Simulation summary

r2SCAN+rVV10 gives a film of Cmc21 Rb2S3(100) on F-43m SiC(110) an interfacial work of separation of 0.91 J m⁻², a d_min (film–substrate) of 2.21 angstrom and an interface dipole of -1.21 eV.